{"formula": "NdAu₃Al₇", "sg": "R-3c", "xc": "DFT-r2SCAN", "states at the Fermi level per eV per atom of its element (Nd 5d)": 0.30, "states at the Fermi level per eV per atom of its element (Au 5d)": 0.037, "states at the Fermi level per eV per atom of its element (Al 3p)": 0.15}
{"formula": "Sc₂BiSe", "sg": "R-3m", "case": "at the lattice parameters of In₂BiSe", "xc": "DFT-PBEsol", "lowest optical phonon at the zone centre (negative if imaginary) [cm⁻¹]": 85.05}
{"formula": "AgPtSb", "sg": "F-43m", "case": "at the lattice parameters of CuPtSb", "xc": "DFT-r2SCAN", "remark": "doubtful", "resistivity at 300 K [μΩ cm]": 35}
{"formula": "RaPtCl6", "sg": "R-3m", "xc": "DFT-HSE06", "theoretical smallest direct gap [eV]": 3.029, "median energy of the optical transitions [eV]": 8.906}
{"formula": "Cs₂ZnSiO₄", "sg": "Cmc2₁", "xc": "DFT-r2SCAN", "mean electron mass [electron masses]": 0.41}
{"formula": "Hf₂TiNi₄As₄", "sg": "Pm", "xc": "DFT-r2SCAN", "states at Fermi level with spin-orbit coupling [per eV per atom]": 0.16}
{"formula": "Mg₂IrSi", "sg": "P6₃/mmc", "xc": "DFT-r2SCAN", "reflectance (450 nm) [%]": 51, "reflectance (550 nm) [%]": 49, "reflectance (633 nm) [%]": 48, "reflectance (650 nm) [%]": 47}
{"formula": "ZrNbAs", "sg": "I4/mmm", "case": "under biaxial strain of +0.8% in the (001) plane", "xc": "AM05", "theoretical band gap [eV]": 0.0}
{"formula": "Rb2K2BeAsP", "sg": "R3m", "case": "-1% uniaxial strain along [11-20]", "xc": "DFT-r2SCAN", "static permittivity": 8}
{"formula": "Li₂CrF₆", "sg": "P4₂/mnm", "xc": "DFT-r2SCAN", "largest spin moment on one atom [μB]": 1.941}
{"formula": "BiThTe", "sg": "P4/nmm", "xc": "r2SCAN+rVV10", "wavelength (dip in reflectance) [nm]": 720, "reflectance (dip in reflectance) [%]": 33}
{"formula": "Mg6GeO8", "sg": "Fm-3m", "case": "interstitial O, in the growth that favours it most", "xc": "r2SCAN with HSE06 band edges", "formation energy with Fermi level in mid gap [eV]": 3.66}
{"formula": "YTiRuO₆", "sg": "C2/m", "xc": "DFT-r2SCAN", "shear modulus [GPa]": 72, "Young's modulus [GPa]": 188}
{"formula": "ZnGeAs₂ (110) (I-42d)/InGaP₂ (112) (P-4m2) [zincblende (110)] heterojunction, lattice match 2", "xc": "r2SCAN+rVV10 with HSE06 band edges", "remark": "not checked against measurements", "valence offset (film less substrate) [eV]": 0.49, "conduction offset (film less substrate) [eV]": -0.27}
{"formula": "HfTaVC₂", "sg": "R3m", "case": "(11-20)-oriented surface, film thickness 6.2 Å", "xc": "DFT-PBEsol", "surface energy [J/m²]": 3.4}
{"formula": "InAl₂As₃", "sg": "Cc", "xc": "HSE06 with spin-orbit coupling where it matters, averaged at 300 K, over all directions", "mean hole mass in HSE06 [mₑ]": 0.55}
{"formula": "KSbO3", "sg": "R-3", "case": "at 600 K", "xc": "DFT-r2SCAN", "lattice thermal conductivity [W/(m K)]": 3.2, "isotopically pure lattice thermal conductivity [W/(m K)]": 3.2, "lattice thermal conductivity in 100 nm grains [W/(m K)]": 2.5, "lattice thermal diffusivity [mm²/s]": 1.3, "isochoric heat capacity [MJ/(m³ K)]": 2.50, "heat capacity weighted anharmonic linewidth percent of frequency": 3.6}
{"formula": "Y₂RhPd₃Ga₄", "sg": "P-4m2", "xc": "DFT-r2SCAN", "resistivity times mean free path along worst axis [×10⁻¹⁶ Ω m²]": 19.3}
{"formula": "Pt2Cu2Au", "sg": "Cmmm", "xc": "DFT-r2SCAN", "states at Fermi level with spin-orbit coupling [per eV per atom]": 0.65}
{"formula": "Cs₂BaSnO₄", "sg": "I-4", "xc": "r2SCAN+rVV10", "mean Bader basin volume (Cs) [Å³]": 35.2, "mean Bader basin volume (Ba) [Å³]": 27.4, "mean Bader basin volume (Sn) [Å³]": 14.7, "mean Bader basin volume (O) [Å³]": 19.4}
{"formula": "V₃Zn", "sg": "Cmmm", "xc": "DFT-r2SCAN", "remark": "With all its spins parallel, the crystal lies 0.51 meV per spin above this order in r2SCAN, which is far less than in the model. So its spins don't follow the model, and none of these values can be relied on", "Curie Weiss temperature [K]": -245}
{"formula": "YbFeB₄", "sg": "Pbam", "xc": "DFT-r2SCAN", "states at the Fermi level [per eV per atom]": 0.33}
{"formula": "Ca₂YOsO₆", "sg": "P2₁/c", "xc": "DFT-r2SCAN", "cohesive energy with spin-orbit coupling [eV/atom]": 6.06}
{"formula": "La3AgAl3", "sg": "C2/m", "xc": "DFT-r2SCAN", "elastic constant (C46) [GPa]": 0.8}
{"formula": "Y₃Au₃Zn₈", "sg": "C2/m", "xc": "DFT-r2SCAN", "shear modulus [GPa]": 33.8, "Young's modulus [GPa]": 91.0, "Poisson ratio": 0.35, "density [g/cm³]": 9.05, "hydrostatic bulk modulus [GPa]": 98.8, "universal anisotropy index": 1.2}
{"formula": "Hf₅Si₃ (0001) (P6₃/mcm) grown on PdTe₂ (0001) (P-3m1)", "xc": "r2SCAN+rVV10", "work of separation [J/m²]": 2.65, "shortest distance across [Å]": 2.74, "contact potential [eV]": -1.64}
{"formula": "Ba2RuH6", "sg": "Fm-3m", "case": "electrons", "xc": "HSE06 + spin-orbit coupling", "Seebeck coefficient at 900 K (doping 1e+18 per cm³) [μV/K]": -780, "Seebeck coefficient at 900 K (doping 1e+19 per cm³) [μV/K]": -582, "Seebeck coefficient at 900 K (doping 1e+20 per cm³) [μV/K]": -383, "Seebeck coefficient at 900 K (doping 1e+21 per cm³) [μV/K]": -182}
{"formula": "W₂Mo₂S₇Se", "sg": "P3m1", "case": "under biaxial strain of +1.5% in the (0001) plane", "xc": "SCAN+rVV10", "volume [Å³ per atom]": 19}
{"formula": "K₂Li₂SSe", "sg": "P4mm", "xc": "BLYP", "volume [Å³ per atom]": 24}
{"formula": "MoPd2", "sg": "Immm", "xc": "DFT-r2SCAN", "density [g/cm³]": 11.55, "mean distance to the nearest neighbour [Å]": 2.724, "lattice constant a [Å]": 2.739, "lattice constant b [Å]": 3.952, "lattice constant c [Å]": 8.203, "mean distance from the Pd site to its 12 nearest neighbours [Å]": 2.757}
{"formula": "La₃Nb₂N₅Se₂", "sg": "I4/mmm", "case": "(101)-oriented surface, terminated by NbN over N and, on the other side, terminated by Se over La", "xc": "DFT-r2SCAN", "mean surface energy [J/m²]": 1.16, "mean tensile surface stress averaged over directions [N/m]": 1.7}
{"formula": "a-Zr₀.₇₆La₀.₁₆Hf₀.₀₈O₁.₉₂", "xc": "r2SCAN+rVV10", "remark": "a learned potential made the glass", "density [g/cm³]": 5.930, "Young's modulus [GPa]": 125.526, "mean coordination of the cations": 6.567, "mean bond length [Å]": 2.195, "formation energy [eV/atom]": -3.694}